{"formula": "Au8Pd4Sr", "sg": "#139", "xc": "r2SCAN", "spectral reflectance R(λ) at 450 nm [%]": 48, "spectral reflectance R(λ) at 550 nm [%]": 51, "spectral reflectance R(λ) at 633 nm [%]": 54, "spectral reflectance R(λ) at 650 nm [%]": 55}
{"formula": "MoZn4Zr", "sg": "#216", "xc": "r2SCAN", "spectral reflectance R(λ) at 450 nm [%]": 51, "spectral reflectance R(λ) at 550 nm [%]": 51, "spectral reflectance R(λ) at 633 nm [%]": 53, "spectral reflectance R(λ) at 650 nm [%]": 53}
{"formula": "Al2CoFe", "sg": "#123", "xc": "r2SCAN", "spectral reflectance R(λ) at 450 nm [%]": 43, "spectral reflectance R(λ) at 550 nm [%]": 51, "spectral reflectance R(λ) at 633 nm [%]": 54, "spectral reflectance R(λ) at 650 nm [%]": 54}
{"formula": "Pt2Sr3Zn9", "sg": "#71", "xc": "r2SCAN", "spectral reflectance R(λ) at 450 nm [%]": 54, "spectral reflectance R(λ) at 550 nm [%]": 67, "spectral reflectance R(λ) at 633 nm [%]": 68, "spectral reflectance R(λ) at 650 nm [%]": 69}